1. Cu2ZnSnS4 [Fmm2]: GW (G0W0@r²SCAN) calculated band gap 0.6 eV
2. Mn5SiTi6 (010) [Pmmn, #59], terminated by 6 Ti, with Mn5Si beneath: DFT (r2SCAN) work function 3.7 eV
3. LiRhSbSc [F-43m, #216]: DFT (r2SCAN) lattice constant a 6.407 Å, density 6.984 g/cm³, mean distance to the nearest neighbour 2.774 Å
4. B2FeMnO6 [P-1, #2]: r²SCAN+U energy above hull 10 meV/atom, density 4.20 g/cm³
5. cubic spinel In2S4Zn, Al(Zn), growth conditions giving the lowest defect formation energy: r²SCAN with HSE06 band edges formation energy with Fermi level at valence band top (charge +1) -1.60 eV, formation energy with Fermi level at valence band top (charge 0) 0.75 eV
6. O5V2 [C2/m, #12], at a temperature of 600 K: r²SCAN+rVV10 lattice thermal conductivity 3.9 W/(m K), isotopically pure lattice thermal conductivity 3.9 W/(m K), lattice thermal conductivity in 100 nm grains 3.3 W/(m K), lattice thermal diffusivity 1.3 mm²/s, isochoric heat capacity 3.00 MJ/(m³ K), heat capacity weighted anharmonic linewidth percent of frequency 5.7
7. B6Ba2MgO12 [R-3, #148], holes in the valence band: r²SCAN with spin–orbit coupling highest power factor over relaxation time (300 K) 16 ×10¹⁰ W/(m K² s), highest power factor over relaxation time (600 K) 19 ×10¹⁰ W/(m K² s), highest power factor over relaxation time (900 K) 19 ×10¹⁰ W/(m K² s)
8. Co3Fe13 [Pm-3m, #221]: DFT-PBEsol phonon-limited resistivity at 300 K along the best direction 8.20 μΩ cm, mean spin polarisation of a current that phonons alone scatter 48 %, size of the mean spin polarisation of a current that phonons alone scatter 48 %, largest spin polarisation along any direction of a current that phonons alone scatter 48 %
9. CaTa4O11 [P6322], interstitial Mg: the study of a defect (r²SCAN, against HSE06's band edges, with one trapped carrier's self-interaction removed) defect's formation energy in mid-gap, under the growth that favours it -1.32 eV, interstitial's formation energy in mid-gap, from its element -3.40 eV
10. AuBiIn (11-20) [P63mc, #186], 9.0 Å slab: DFT-PBEsol surface energy 0.4 J/m²
11. I5Ra5Si [C2/m, #12]: r²SCAN+rVV10 mean Bader basin volume (Ra) 36.7 Å³, mean Bader basin volume (Si) 58.1 Å³, mean Bader basin volume (I) 58.6 Å³
12. AuCu8Ni2 [C2/m, #12]: DFT (r2SCAN) mean Bader charge (Ni) -0.06 e, mean Bader charge (Cu) 0.09 e, mean Bader charge (Au) -0.57 e